DFT results

| Compound | Symmetry | Functional | Remark | Result |
|---|---|---|---|---|
| V3O | C2/m | GGA-PBEsol | - | ρ_calc 6.43 g/cm3; energy relative to the most stable decomposition products 20 meV per atom; DOS at the Fermi level 0.48 per eV per atom |
| an amorphous solid of 81.5% SiO2, 18.5% Na2O by moles | - | r²SCAN+rVV10 | a learned potential made the glass | density d 2.33 g/cm3 |
| O₇Si₂Tl₂ | C2/m | r²SCAN | - | ρ_calc 6.80 g/cm3; energy relative to the most stable decomposition products 17 meV per atom; cohesive energy (E_coh) 5.02 eV per atom |
| BaErO₆SrTa | Cm | r²SCAN+rVV10 | - | ρ_calc 7.76 g/cm3; energy relative to the most stable decomposition products 13 meV per atom |